DFT results

We ran r2SCAN+rVV10 on Tl6ZnS4 in P63mc and found that its magnetic moment is 0.00 μB per formula unit.
When MnPd2Pt in P4/mmm is calculated with LDA (remark: other calculations of this phase find no net moment), the total magnetic moment is 4.0 μB/formula unit.
We ran PBE on TiWAl2Co2 in P-4m2 (remark: another spin order may be lower) and found that its magnetic moment per formula unit is 0.64 μB.
When LaPd6ThS8 in Pm-3 is calculated with r2SCAN, the total magnetic moment is 0.00 μB per formula unit.
We ran WC on CrCo4 in I4/m (remark: doubtful: the run may have ended in a false, metastable or unconverged electronic or spin state) and found that its total spin moment per formula unit is 0.00 μB.
We ran r2SCAN+rVV10 on Cs2NaRuCl6 in P-3m1 and found that its magnetic moment is 0.00 μB per formula unit.
When V2Co21B6 in Fm-3m is calculated with r2SCAN, the total spin moment is 24.97 μB per formula unit.
We ran r2SCAN on Ti6C2O in P-31m and found that its total spin moment is 0.00 μB/formula unit.
When TiGe in Cmcm is calculated with r2SCAN, the total spin moment is 0.00 μB per formula unit.
We ran r2SCAN on GeIr2O6 in P-31m (remark: the magnetic order is undecided) and found that its total spin moment per formula unit is 2.00 μB.
We ran r2SCAN on LiBa3AlSb2Se2 in P2/m and found that its magnetic moment is 0.00 μB per formula unit.
We ran rSCAN on Pt5NiSb in P4/mmm and found that its net moment is 0.00 μB/formula unit.